Crystal; Symmetry; System; Theory; Result
SnRhTe; P21/c, monoclinic; +3% biaxial strain in the (010) plane; HSE06; "computed E_g (direct) 0.714 eV; E_strained − E_unstrained 23.91 meV per atom; avg. in-plane stress (+ = tension) 5.639 GPa"
GaIrHf2; P21/m, monoclinic; -; r2SCAN; average interband dielectric loss factor ε″ over the 800–2500 nm band 35
C10H5BrCl2N2; P21, monoclinic; -; r2SCAN+rVV10; "ratio of bulk to shear moduli (K/G) 2.65; longitudinal acoustic velocity 3.12 km s⁻¹; shear wave velocity 1.56 km s⁻¹; v_m 1.75 km s⁻¹; Θ_D 223 K; lower limit of lattice thermal conductivity 0.63 W/(m·K)"
Cu2LuO4; C2/c, monoclinic; -; r2SCAN; splitting between the top valence band and the next same-spin band 0.85 eV
delafossite CuAlO2; R-3m; (01-12) surface, ending in O over CuAl; r2SCAN; O surface-atom displacement along the outward normal, referenced to the slab center -0.04 Å
CrBa3Se5; P63/mcm, hexagonal; -; r2SCAN; net spin moment 0.0 μB/atom
CaMo6Te6; P-6; -; HSE06; computed band gap including spin-orbit coupling 0.00 eV
RuAlBaO6; P312, trigonal; -; r2SCAN; "ratio of bulk to shear moduli (K/G) 2.49; longitudinal acoustic velocity 5.44 km s⁻¹; shear wave velocity 2.78 km s⁻¹; v_m 3.12 km s⁻¹; Θ_D 385 K; lower limit of lattice thermal conductivity 1.1 W/(m·K)"